Simulation summary

- gallium bismide (GaBi) (space group #129), Cd_{Ga} defect, dopant: Cd, 25%: PBE average DOS within approximately ±0.4 eV of the Fermi level 0.467 states/eV per atom
- barium cobalt vanadate (BaCo2V2O8) (space group #148), double counting: following, kelvin: 600: PBEsol+DMFT at 600 K minimum of the magnetic-ion character at the VBM and at the CBM (DMFT, 0 if gapless or if the gap is set by a wide band) 8 %, average long-lived magnetic moment of the Co atoms from DMFT 2.8 μ_B
- BaRu2O5F2 (space group #5): r²SCAN heat of formation -1.9 eV per atom
- GaAlP2 (space group #115), biaxially strained by +2.4% in the (110) plane: PBE electron effective mass m* 0.34 m₀
- WMo2Ru (space group #225): PBE incompressibility 271 GPa
- zinc blende cadmium monosulfide (space group #216), biaxially strained by -1% in the (111) plane: r²SCAN computed Eg (direct) 1.552 eV; vs experimental value: unstrained CdS (sphalerite, F-43m): band gap 2.42 eV (298 K)
- CaRhH2 (space group #123): r²SCAN crystal density 5.27 g/cm3, E_hull (compound itself excluded from the hull) 10 meV atom⁻¹, Fermi-level density of states 0.22 per eV per atom
- Ga2NAs (space group #156): LDA average DOS within approximately ±0.4 eV of the Fermi level 0.135 states/eV per atom
- NaCaBO3 (space group #194): r²SCAN crystal density 2.61 g/cm3, E_coh per atom 5.70 eV per atom
- Al2PAs (space group #156), biaxially strained by +3.6% in the (0001) plane: GLLB-SC computed energy gap 2.6 eV
- Cd7Si (space group P4/mmm), +1% uniaxial strain along [001]: PBEsol (remark: doubtful: the k-mesh, or the interpolation on it, may be too coarse) lattice parameter a 4.312 Å, c lattice constant 8.847 Å, average nearest-neighbor distance 3.049 Å, shortest Si–X distance (X in the first shell) 3.049 Å, longest Si bond length in the first coordination shell 3.062 Å
- Sb2Te3 (space group C2/m): rev-vdW-DF2 crystal density 6.30 g/cm3, E_hull (compound itself excluded from the hull) -17 meV atom⁻¹; vs experimental value: Sb2Te3 (R-3m): density 6.5 g/cm³ (300 K)
- PbSb2O4 (space group #12): r2SCAN+rVV10 atomic volume 17 Å^3/atom
- Li2Te (space group Fd-3m): HSE06 with spin-orbit coupling HSE06 band-gap energy (SOC included) 1.40 eV, split-off energy Δ0 at the valence-band maximum in HSE06 0.446 eV, HSE06 spin splitting at the valence band maximum 0.000 meV, VBM Rashba splitting coefficient calculated with HSE06 0.00 eV Å, conduction-band-edge spin splitting calculated with HSE06 0.000 meV, HSE06 conduction-band-edge Rashba constant 0.00 eV Å
- K6Ni2Sn5As7 (space group #156): r²SCAN crystal density 4.25 g/cm3, E_hull (compound itself excluded from the hull) 43 meV atom⁻¹, E_coh per atom 2.99 eV per atom, Fermi-level density of states 0.10 per eV per atom
- K10Pt5Cl24 (space group #123): HSEsol net magnetic moment μ 0.0 μ_B/atom